Computed values

We ran DFT (r2SCAN) on TaMo [P4/nmm] and found that its elastic constant (C11) is 410 GPa, its elastic constant (C12) is 153 GPa, its elastic constant (C13) is 156 GPa, its elastic constant (C33) is 395 GPa, its elastic constant (C44) is 64.8 GPa and its elastic constant (C66) is 62.2 GPa.
When Ti2MnAg [P4/mmm] is calculated with DFT (r2SCAN), the elastic constant (C11) is 267 GPa, the elastic constant (C12) is 72.0 GPa, the elastic constant (C13) is 112 GPa, the elastic constant (C33) is 159 GPa, the elastic constant (C44) is 59.9 GPa and the elastic constant (C66) is 18.4 GPa.
When ruarsite (RuAsS) [P21/c] is calculated with DFT (r2SCAN), the elastic constant (C44) is 100 GPa, the elastic constant (C55) is 100 GPa, the elastic constant (C66) is 116 GPa, the elastic constant (C15) is 18.8 GPa, the elastic constant (C25) is -16.9 GPa and the elastic constant (C35) is -18.3 GPa.
When Y3Ni3Al [Cmcm] is calculated with DFT (r2SCAN), the elastic constant (C11) is 125 GPa, the elastic constant (C12) is 79.2 GPa, the elastic constant (C13) is 91.3 GPa, the elastic constant (C22) is 110 GPa, the elastic constant (C23) is 69.1 GPa and the elastic constant (C33) is 105 GPa.
We ran DFT (r2SCAN) on Ir$_{2}$NbTaGe$_{2}$ [Pm] and found that its elastic constant (C11) is 335 GPa, its elastic constant (C12) is 128 GPa, its elastic constant (C13) is 169 GPa, its elastic constant (C22) is 335 GPa, its elastic constant (C23) is 169 GPa and its elastic constant (C33) is 294 GPa.
We ran DFT (r2SCAN) on FeRh4ZnIn2 [P4/mmm] and found that its elastic constant (C11) is 304 GPa, its elastic constant (C12) is 112 GPa, its elastic constant (C13) is 148 GPa, its elastic constant (C33) is 266 GPa, its elastic constant (C44) is 96.0 GPa and its elastic constant (C66) is 58.3 GPa.
When C$_{10}$H$_{10}$O$_{2}$ [P$\bar{1}$] is calculated with r²SCAN+rVV10, the elastic constant (C24) is 1.3 GPa, the elastic constant (C25) is -0.5 GPa, the elastic constant (C26) is -1.2 GPa, the elastic constant (C34) is -5.6 GPa, the elastic constant (C35) is -1.7 GPa and the elastic constant (C36) is 1.4 GPa.
When Al$_{3}$Pd$_{7}$ [C2/m] is calculated with DFT (r2SCAN), the elastic constant (C11) is 252 GPa, the elastic constant (C12) is 157 GPa, the elastic constant (C13) is 120 GPa, the elastic constant (C22) is 253 GPa, the elastic constant (C23) is 130 GPa and the elastic constant (C33) is 256 GPa.